Formula, Symmetry, System, Theory, Result
Al₄Sr₉Ba₃O₁₆F₄, "P422, tetragonal", -, r²SCAN, Frohlich coupling strength for holes 6.09; mean LO phonon frequency ω_LO 51 meV
cubic barium zirconium oxide (210), "Pm-3m, cubic", "terminated by half a layer of BaO, with ZrO₂ beneath", r²SCAN, surface energy γ 1.45 J m⁻²